{"compound": "monoclinic K₃Bi₃Te₂SSe₃", "space_group": "Cm", "method": "optB88-vdW", "unit-cell volume (24 atoms) [Å³]": 782.4, "volume per atom [Å³]": 32.60}
{"compound": "LiAgC2", "space_group": "P-6m2", "method": "PET-OMAD-S (machine-learned potential)", "unit cell volume [Å³]": 64.31, "number of formula units Z": 1}
{"compound": "Si3Se4", "space_group": "Pbam", "method": "PET-MAD-S 1.6 (machine-learned potential)", "unit cell volume [Å³]": 312.3, "number of atoms in the cell": 14}
{"compound": "orthorhombic CaSrZr₂O₆", "space_group": "Cmmm", "method": "rigid-ion Morse (force field)", "unit cell volume [Å³]": 274.8, "number of formula units Z": 2}
{"compound": "cubic HfAuCuZn", "space_group": "F-43m", "method": "r²SCAN", "volume of the conventional unit cell [Å³]": 256.1, "number of formula units Z": 4}
{"compound": "cubic Ta₃NbCo₄Ge₄", "space_group": "P-43m", "method": "MACE-MPA-0+D3(BJ) (machine-learned potential)", "volume of the unit cell (12 atoms) [Å³]": 183.4}
{"compound": "rhombohedral In₂Al₃PSb₄", "space_group": "R3m", "method": "rSCAN", "cell volume (hexagonal axes) [Å³]": 892.3, "number of formula units Z": 3, "volume per atom [Å³]": 29.74}
{"compound": "orthorhombic Ga₃AlAs₄", "space_group": "Amm2", "method": "LDA", "unit cell volume [Å³]": 355.7, "number of atoms in the cell": 16}
{"compound": "Pb2ZrSnO6", "space_group": "P4/mmm", "method": "MACE-MPA-0 (machine-learned potential)", "conventional cell volume (10 atoms) [Å³]": 144.3}
{"compound": "cubic CoPt₇", "space_group": "Fm-3m", "method": "SevenNet-0 (machine-learned potential)", "unit cell volume (32 atoms) [Å³]": 488.6}
{"compound": "trigonal LiYS₂", "space_group": "P-3m1", "method": "r²SCAN", "cell volume V (4 atoms) [Å³]": 82.70}
{"compound": "orthorhombic PdAu₄", "space_group": "Immm", "method": "r²SCAN", "conventional cell volume [Å³]": 169.7, "number of atoms in the cell": 10, "volume per atom [Å³]": 16.97}
{"compound": "trigonal Bi₂UO₆ (bismuth uranate)", "space_group": "P-3m1", "method": "r2SCAN+rVV10", "conventional cell volume [Å³]": 123.8, "number of formula units Z": 1}
{"compound": "BaPtZnIn", "space_group": "R3m", "method": "r²SCAN", "conventional cell volume (hexagonal axes, 12 atoms) [Å³]": 319.9, "volume per atom [Å³]": 26.66}
{"compound": "LiSb2GaSe5", "space_group": "P3m1", "method": "optB88-vdW", "volume of the unit cell (9 atoms) [Å³]": 222.6}
{"compound": "hexagonal Hf₄AlC₂Te", "space_group": "P-6m2", "method": "PET-OMat-S (machine-learned potential)", "unit cell volume (Z = 1) [Å³]": 138.0}
{"compound": "trigonal TiSiO₄ (titanium orthosilicate)", "space_group": "P321", "method": "RPBE", "volume of the conventional unit cell [Å³]": 233.5, "number of atoms in the cell": 12}
{"compound": "Y2ZnGeO6", "space_group": "R3", "method": "HSE06", "unit cell volume (hexagonal axes, 30 atoms) [Å³]": 344.2}
{"compound": "orthorhombic LiAlS₂ (lithium aluminum disulfide)", "space_group": "Pna2₁", "method": "r2SCAN+rVV10", "conventional cell volume [Å³]": 313.8, "number of atoms in the cell": 16}
{"compound": "Rb2LiInCl6", "space_group": "Fm-3m", "method": "r2SCAN+D3(BJ)", "cell volume (40 atoms) [Å³]": 1024, "volume per atom [Å³]": 25.61}
{"compound": "hexagonal BaAuSb", "space_group": "P6₃/mmc", "method": "r²SCAN", "volume of the unit cell (Z = 2) [Å³]": 187.7, "volume per atom [Å³]": 31.29}
{"compound": "trigonal Ti₂WO₆", "space_group": "P-31m", "method": "r²SCAN", "volume of the conventional unit cell [Å³]": 94.14, "number of formula units Z": 1, "volume per atom [Å³]": 10.46}
{"compound": "orthorhombic Sr₂Ag₂PSb", "space_group": "Amm2", "method": "PBEsol", "cell volume [Å³]": 301.1, "number of atoms in the cell": 12}
{"compound": "monoclinic LiCdBS₃", "space_group": "Cc", "method": "r2SCAN+rVV10", "conventional cell volume [Å³]": 445.0, "number of formula units Z": 4}